{"formula": "(001)-oriented ZrSiPo surface", "sg": "P4/nmm", "xc": "the study of adsorption in HSE06+D4 (starting from r²SCAN's structures)", "O adsorption energy (HSE06+D4) [eV]": 0.98, "S adsorption energy (HSE06+D4) [eV]": 0.97, "HSE06+D4 adsorption energy difference (O minus S) [eV]": 0.015}